V(F) in Ba2Y(CO3)2F3 (Pbcn, orthorhombic) (4c site (0, 0.1, 0.25)) was studied in r²SCAN with HSE06 band edges (remark: further charges may be stable), where its emission bandwidth at 300 K for hole capture by a center of charge 0 equals 0.65 eV. Within DFT (r2SCAN), a (0 0 1) slab of ordered Zr0.5Ti0.5Si (Pmn2_1, orthorhombic) is found to have an E_surf of 1.91 J/m². Within r²SCAN+rVV10, Fe(H2PO2)3 (R-3) is found to have a distance to the convex hull of 107 meV per atom, a cohesive energy of 4.12 eV per atom and a ρ_calc of 2.57 g/cm3. Within DFT (r2SCAN), MnCuAu2 (P4/mmm, tetragonal) is found to have a Mn-site Vzz of 0.24 ×10²¹ V/m², an asymmetry parameter η of the Mn EFG tensor of 0.00, a magnitude of e²qQ/h at the Mn site of 1.89 MHz, a position of the highest-frequency peak in the manganese NQR spectrum of 0.566 MHz, a Cu-site Vzz of 0.88 ×10²¹ V/m² and an asymmetry parameter η of the Cu EFG tensor of 0.00.